formula  space group  theory  result
Pt5Pd2B2  P-1, triclinic  DFT-r2SCAN  electric field gradient Vzz at Pd 3.60 ×10²¹ V/m²; EFG asymmetry parameter η at the Pd site 0.21; modulus of the palladium nuclear quadrupole coupling e²Qq/h 57.4 MHz; highest-frequency Pd NQR line 17.1 MHz; electric field gradient Vzz at B -0.90 ×10²¹ V/m²; EFG asymmetry parameter η at the B site 0.66
NbO(PO4)  Cc  DFT-r2SCAN  electric field gradient Vzz at Nb -8.38 ×10²¹ V/m²; EFG asymmetry parameter η at the Nb site 0.44; modulus of the niobium nuclear quadrupole coupling e²Qq/h 64.9 MHz; highest-frequency Nb NQR line 10.6 MHz; electric field gradient Vzz at P 1.17 ×10²¹ V/m²; EFG asymmetry parameter η at the P site 0.76
C7H7BrN2O  P21  r²SCAN+rVV10  electric field gradient Vzz at O -12.3 ×10²¹ V/m²; EFG asymmetry parameter η at the O site 0.96; modulus of the oxygen nuclear quadrupole coupling e²Qq/h 7.64 MHz; highest-frequency O NQR line 2.03 MHz; electric field gradient Vzz at Br 73.0 ×10²¹ V/m²; EFG asymmetry parameter η at the Br site 0.05
SnIrRuZr  I-4m2, tetragonal  DFT-r2SCAN  electric field gradient Vzz at Zr -1.26 ×10²¹ V/m²; EFG asymmetry parameter η at the Zr site 0.00; modulus of the zirconium nuclear quadrupole coupling e²Qq/h 5.37 MHz; highest-frequency Zr NQR line 1.61 MHz; EFG asymmetry parameter η at the Ru site 0.00
Ir4BaS8  C2/m, monoclinic  DFT-r2SCAN  electric field gradient Vzz at Ba -19.4 ×10²¹ V/m²; EFG asymmetry parameter η at the Ba site 0.89; modulus of the barium nuclear quadrupole coupling e²Qq/h 111 MHz; highest-frequency Ba NQR line 62.2 MHz
CoIr2Si  Cmcm, orthorhombic  DFT-r2SCAN  electric field gradient Vzz at Co 4.90 ×10²¹ V/m²; modulus of the cobalt nuclear quadrupole coupling e²Qq/h 49.7 MHz; highest-frequency Co NQR line 10.6 MHz; electric field gradient Vzz at Si 3.41 ×10²¹ V/m²; EFG asymmetry parameter η at the Si site 0.96
Ir6MgSi4  P-6m2, hexagonal  DFT-r2SCAN  electric field gradient Vzz at Mg -0.71 ×10²¹ V/m²; EFG asymmetry parameter η at the Mg site 0.00; modulus of the magnesium nuclear quadrupole coupling e²Qq/h 3.41 MHz; highest-frequency Mg NQR line 1.02 MHz
Pd14AgAl  Amm2  DFT-r2SCAN  electric field gradient Vzz at Ag 4.70 ×10²¹ V/m²; EFG asymmetry parameter η at the Ag site 0.07; electric field gradient Vzz at Al 0.82 ×10²¹ V/m²; EFG asymmetry parameter η at the Al site 0.97; modulus of the aluminum nuclear quadrupole coupling e²Qq/h 2.89 MHz; highest-frequency Al NQR line 0.768 MHz
IrZr4C2  Cmcm, orthorhombic  DFT-r2SCAN  electric field gradient Vzz at C 0.16 ×10²¹ V/m²
LuRaSi4N7  P63mc, hexagonal  DFT-r2SCAN  electric field gradient Vzz at Ra -0.57 ×10²¹ V/m²; EFG asymmetry parameter η at the Ra site 0.00; electric field gradient Vzz at Lu -2.52 ×10²¹ V/m²; EFG asymmetry parameter η at the Lu site 0.00; modulus of the lutetium nuclear quadrupole coupling e²Qq/h 213 MHz; highest-frequency Lu NQR line 45.6 MHz
TlMnSnBr5  C2/c  r²SCAN+U+rVV10  electric field gradient Vzz at Tl 13.6 ×10²¹ V/m²; EFG asymmetry parameter η at the Tl site 0.18; electric field gradient Vzz at Mn -1.78 ×10²¹ V/m²; EFG asymmetry parameter η at the Mn site 0.53; modulus of the manganese nuclear quadrupole coupling e²Qq/h 14.2 MHz; highest-frequency Mn NQR line 4.06 MHz
PdMo2Ti3  P4/mmm, tetragonal  DFT-r2SCAN  electric field gradient Vzz at Mo 4.83 ×10²¹ V/m²; EFG asymmetry parameter η at the Mo site 0.00; modulus of the molybdenum nuclear quadrupole coupling e²Qq/h 2.57 MHz; highest-frequency Mo NQR line 0.771 MHz; electric field gradient Vzz at Pd -8.60 ×10²¹ V/m²; EFG asymmetry parameter η at the Pd site 0.00
AlGa3Pd4La2  P-4m2, tetragonal  DFT-r2SCAN  electric field gradient Vzz at La 3.04 ×10²¹ V/m²; EFG asymmetry parameter η at the La site 0.33; modulus of the lanthanum nuclear quadrupole coupling e²Qq/h 15.1 MHz; highest-frequency La NQR line 3.21 MHz; electric field gradient Vzz at Al -0.72 ×10²¹ V/m²; EFG asymmetry parameter η at the Al site 0.00
enargite (Cu3AsS4)  -  DFT-r2SCAN  electric field gradient Vzz at As 0.63 ×10²¹ V/m²; EFG asymmetry parameter η at the As site 0.56; modulus of the arsenic nuclear quadrupole coupling e²Qq/h 4.76 MHz; highest-frequency As NQR line 2.50 MHz
C6H6CdN8O4  C2/c, monoclinic  r²SCAN+rVV10  electric field gradient Vzz at Cd 2.00 ×10²¹ V/m²; EFG asymmetry parameter η at the Cd site 0.11
Pt3Sr2Ba2  C2/m, monoclinic  DFT-r2SCAN  electric field gradient Vzz at Ba -2.27 ×10²¹ V/m²; EFG asymmetry parameter η at the Ba site 0.91; modulus of the barium nuclear quadrupole coupling e²Qq/h 12.9 MHz; highest-frequency Ba NQR line 7.31 MHz; electric field gradient Vzz at Sr 2.43 ×10²¹ V/m²; EFG asymmetry parameter η at the Sr site 0.35
In2PdRhBa  P4/nmm, tetragonal  DFT-r2SCAN  electric field gradient Vzz at Pd 8.11 ×10²¹ V/m²; EFG asymmetry parameter η at the Pd site 0.00; modulus of the palladium nuclear quadrupole coupling e²Qq/h 129 MHz; highest-frequency Pd NQR line 38.8 MHz
Ni4TiSc  F-43m, cubic  DFT-r2SCAN  electric field gradient Vzz at Sc 0.00 ×10²¹ V/m²; electric field gradient Vzz at Ti 0.00 ×10²¹ V/m²; electric field gradient Vzz at Ni -3.40 ×10²¹ V/m²; EFG asymmetry parameter η at the Ni site 0.00; modulus of the nickel nuclear quadrupole coupling e²Qq/h 13.3 MHz; highest-frequency Ni NQR line 6.66 MHz
BaCaPtO3  C2/m  DFT-r2SCAN  electric field gradient Vzz at Ba -5.86 ×10²¹ V/m²; EFG asymmetry parameter η at the Ba site 0.37; modulus of the barium nuclear quadrupole coupling e²Qq/h 33.4 MHz; highest-frequency Ba NQR line 17.1 MHz; electric field gradient Vzz at Ca -2.48 ×10²¹ V/m²; EFG asymmetry parameter η at the Ca site 0.20
SnPd5  C2/m, monoclinic  DFT-r2SCAN  electric field gradient Vzz at Sn -2.15 ×10²¹ V/m²; EFG asymmetry parameter η at the Sn site 0.15
GaCoNb  P-62m, hexagonal  DFT-r2SCAN  electric field gradient Vzz at Nb -7.09 ×10²¹ V/m²; EFG asymmetry parameter η at the Nb site 0.90; modulus of the niobium nuclear quadrupole coupling e²Qq/h 54.9 MHz; highest-frequency Nb NQR line 8.52 MHz; electric field gradient Vzz at Ga 5.73 ×10²¹ V/m²; EFG asymmetry parameter η at the Ga site 0.26
Cu3SrO4  Pm-3n, cubic  r²SCAN+U  electric field gradient Vzz at Sr 0.159 ×10²¹ V/m²; EFG asymmetry parameter η at the Sr site 0.38; modulus of the strontium nuclear quadrupole coupling e²Qq/h 1.17 MHz; highest-frequency Sr NQR line 0.193 MHz; electric field gradient Vzz at Cu -4.56 ×10²¹ V/m²; EFG asymmetry parameter η at the Cu site 0.07
Na3CaCO7P  P21/m, monoclinic  DFT-r2SCAN  electric field gradient Vzz at P 0.42 ×10²¹ V/m²; EFG asymmetry parameter η at the P site 0.65
Ca2Rh5Ge4  Fmmm  DFT-r2SCAN  electric field gradient Vzz at Ca 1.47 ×10²¹ V/m²; EFG asymmetry parameter η at the Ca site 0.77; modulus of the calcium nuclear quadrupole coupling e²Qq/h 1.45 MHz; highest-frequency Ca NQR line 0.291 MHz; electric field gradient Vzz at Ge -11.8 ×10²¹ V/m²; EFG asymmetry parameter η at the Ge site 0.76
BaCo8P4  I4/m  DFT-r2SCAN  electric field gradient Vzz at Ba 13.0 ×10²¹ V/m²; EFG asymmetry parameter η at the Ba site 0.00; modulus of the barium nuclear quadrupole coupling e²Qq/h 74.4 MHz; highest-frequency Ba NQR line 37.2 MHz; electric field gradient Vzz at P -3.21 ×10²¹ V/m²; EFG asymmetry parameter η at the P site 0.35
C14H24Ag2F4O4S4  P-1, triclinic  r²SCAN+rVV10  electric field gradient Vzz at Ag 16.6 ×10²¹ V/m²; EFG asymmetry parameter η at the Ag site 0.51
PdRu4Y5  P4/mmm, tetragonal  DFT-r2SCAN  electric field gradient Vzz at Pd -4.91 ×10²¹ V/m²; EFG asymmetry parameter η at the Pd site 0.00; modulus of the palladium nuclear quadrupole coupling e²Qq/h 78.4 MHz; highest-frequency Pd NQR line 23.5 MHz
IrRu4Y2B4  Fmmm, orthorhombic  DFT-r2SCAN  electric field gradient Vzz at Y -9.35 ×10²¹ V/m²; EFG asymmetry parameter η at the Y site 0.47; electric field gradient Vzz at B 1.05 ×10²¹ V/m²; modulus of the boron nuclear quadrupole coupling e²Qq/h 1.03 MHz; highest-frequency B NQR line 0.531 MHz
Mn3TeO6  R-3  r²SCAN+U  electric field gradient Vzz at Mn -2.60 ×10²¹ V/m²; EFG asymmetry parameter η at the Mn site 0.70; modulus of the manganese nuclear quadrupole coupling e²Qq/h 20.7 MHz; highest-frequency Mn NQR line 5.76 MHz
Al4TaTi5  P4/mmm, tetragonal  DFT-r2SCAN  electric field gradient Vzz at Ta 11.4 ×10²¹ V/m²; EFG asymmetry parameter η at the Ta site 0.00; modulus of the tantalum nuclear quadrupole coupling e²Qq/h 874 MHz; highest-frequency Ta NQR line 187 MHz
AgLiBr2  P-4m2, tetragonal  r²SCAN+rVV10  electric field gradient Vzz at Li 0.025 ×10²¹ V/m²; EFG asymmetry parameter η at the Li site 0.00; modulus of the lithium nuclear quadrupole coupling e²Qq/h 0.025 MHz; highest-frequency Li NQR line 0.012 MHz; electric field gradient Vzz at Ag -1.80 ×10²¹ V/m²; EFG asymmetry parameter η at the Ag site 0.00
PuY2Cs3Te6  C2/m, monoclinic  r²SCAN+rVV10  electric field gradient Vzz at Y 0.50 ×10²¹ V/m²; EFG asymmetry parameter η at the Y site 0.02